First-principles data

CuRh<sub>2</sub>O<sub>6</sub> (Pnnm) by r²SCAN+U+rVV10 → shear modulus 90 GPa, elastic modulus 233 GPa
LaCuS<sub>2</sub> (P2<sub>1</sub>/c) by DFT-r2SCAN → shear modulus 38.9 GPa, elastic modulus 98.8 GPa, Poisson's coefficient ν 0.27, crystal density 5.33 g/cm³, bulk modulus B 70.8 GPa, universal elastic anisotropy (A<sub>U</sub>) 0.32; vs experiment: density = 5.29 g/cm³ (monoclinic, single crystal, directly measured density)
ZrWCo<sub>4</sub> (F-43m) by DFT-r2SCAN → shear modulus 81 GPa, elastic modulus 215 GPa
Nb<sub>3</sub>WSe<sub>8</sub> (Cm) by r²SCAN+rVV10 → shear modulus 29.5 GPa, elastic modulus 73.2 GPa, Poisson's coefficient ν 0.24, crystal density 6.93 g/cm³, bulk modulus B 36.7 GPa, universal elastic anisotropy (A<sub>U</sub>) 4.0
BeB<sub>2</sub>O<sub>4</sub> (R-3) by DFT-r2SCAN → shear modulus 172 GPa, elastic modulus 425 GPa
Hf<sub>6</sub>PtSe<sub>2</sub> (P-62m) by DFT-r2SCAN → shear modulus 61.6 GPa, elastic modulus 161 GPa, Poisson's coefficient ν 0.31, crystal density 13.5 g/cm³, bulk modulus B 141 GPa, universal elastic anisotropy (A<sub>U</sub>) 0.13
Co<sub>5</sub>Ge<sub>7</sub> (I4mm) by DFT-r2SCAN → shear modulus 94.7 GPa, elastic modulus 238 GPa, Poisson's coefficient ν 0.26, crystal density 8.16 g/cm³, bulk modulus B 163 GPa, universal elastic anisotropy (A<sub>U</sub>) 0.13
Ti<sub>6</sub>O<sub>2</sub>N (Pnnm) by DFT-r2SCAN → shear modulus 133 GPa, elastic modulus 326 GPa, Poisson's coefficient ν 0.23, crystal density 5.07 g/cm³, bulk modulus B 199 GPa, universal elastic anisotropy (A<sub>U</sub>) 0.04
Ba<sub>2</sub>TiO<sub>3</sub>(TeO<sub>3</sub>) (R3) by DFT-r2SCAN → shear modulus 20.1 GPa, elastic modulus 54.8 GPa, Poisson's coefficient ν 0.36, crystal density 5.97 g/cm³, bulk modulus B 64.5 GPa, universal elastic anisotropy (A<sub>U</sub>) 9.9
MgIrGa (Pnma) by DFT-r2SCAN → shear modulus 32 GPa, elastic modulus 88 GPa
Fe<sub>3</sub>(SO<sub>4</sub>)<sub>4</sub>·2H<sub>2</sub>O (P2<sub>1</sub>/c) by r²SCAN+U → shear modulus 38.6 GPa, elastic modulus 94.3 GPa, Poisson's coefficient ν 0.22, crystal density 3.14 g/cm³, bulk modulus B 54.2 GPa, universal elastic anisotropy (A<sub>U</sub>) 0.27
Rh<sub>6</sub>Ga<sub>2</sub>B (Fm-3m) by DFT-r2SCAN → shear modulus 87.9 GPa, elastic modulus 234 GPa, Poisson's coefficient ν 0.33, crystal density 10.6 g/cm³, bulk modulus B 231 GPa, universal elastic anisotropy (A<sub>U</sub>) 0.22
Sc<sub>2</sub>OH<sub>4</sub> (R3m) by DFT-r2SCAN → shear modulus 66 GPa, elastic modulus 160 GPa
AuHf12Sn3O32 (P1) by DFT-r2SCAN → shear modulus 79 GPa, elastic modulus 207 GPa
Co<sub>6</sub>Ni<sub>5</sub>Pt (Immm) by DFT-r2SCAN → shear modulus 84.3 GPa, elastic modulus 225 GPa, Poisson's coefficient ν 0.33, crystal density 10.5 g/cm³, bulk modulus B 223 GPa, universal elastic anisotropy (A<sub>U</sub>) 5.4
Ti<sub>2</sub>NbGa (Cmcm) by DFT-r2SCAN → shear modulus 64.2 GPa, elastic modulus 167 GPa, Poisson's coefficient ν 0.30, crystal density 6.55 g/cm³, bulk modulus B 138 GPa, universal elastic anisotropy (A<sub>U</sub>) 0.09
NaPO<sub>2</sub>F<sub>2</sub> (C2/c) by r²SCAN+rVV10 → shear modulus 9 GPa, elastic modulus 22 GPa
Ti<sub>5</sub>Mn<sub>4</sub>Ga (P4/mmm) by DFT-r2SCAN → shear modulus 61.9 GPa, elastic modulus 155 GPa, Poisson's coefficient ν 0.25, crystal density 6.27 g/cm³, bulk modulus B 105 GPa, universal elastic anisotropy (A<sub>U</sub>) 0.13
SrNi<sub>4</sub>In<sub>6</sub> (I-42m) by DFT-r2SCAN → shear modulus 47.9 GPa, elastic modulus 121 GPa, Poisson's coefficient ν 0.27, crystal density 7.76 g/cm³, bulk modulus B 86.5 GPa, universal elastic anisotropy (A<sub>U</sub>) 0.24
Zr3NiPtAuAl3 (P-6) by DFT-r2SCAN → shear modulus 66.0 GPa, elastic modulus 173 GPa, Poisson's coefficient ν 0.31, crystal density 8.54 g/cm³, bulk modulus B 152 GPa, universal elastic anisotropy (A<sub>U</sub>) 0.92
Rh2Cu2Zn3 (R-3m) by DFT-r2SCAN → shear modulus 46.6 GPa, elastic modulus 128 GPa, Poisson's coefficient ν 0.37, crystal density 9.74 g/cm³, bulk modulus B 166 GPa, universal elastic anisotropy (A<sub>U</sub>) 5.2
Ti<sub>4</sub>NbN (C2/c) by DFT-r2SCAN → shear modulus 52.3 GPa, elastic modulus 141 GPa, Poisson's coefficient ν 0.34, crystal density 5.42 g/cm³, bulk modulus B 148 GPa, universal elastic anisotropy (A<sub>U</sub>) 1.7
Pb2CoTeO6 (R-3) by r²SCAN+U → shear modulus 26.4 GPa, elastic modulus 74.5 GPa, Poisson's coefficient ν 0.41, crystal density 8.95 g/cm³, bulk modulus B 138 GPa, universal elastic anisotropy (A<sub>U</sub>) 9.6; vs experiment: Pb2CoTeO6 (cubic, Fm-3m): density = 8.994 g/cm³ (single crystal, X-ray density from cell)
KSmMo<sub>2</sub>O<sub>8</sub> (I-4) by DFT-r2SCAN → shear modulus 38 GPa, elastic modulus 99 GPa